DFT results

When Ga₂AuRhCa (P4/nmm) is calculated with r2SCAN meta-GGA, the E_form is -0.66 eV atom⁻¹.
We ran r2SCAN meta-GGA on Al₃Cu₂RhZr₃ (P-62m) and found that its E_form is -0.64 eV atom⁻¹.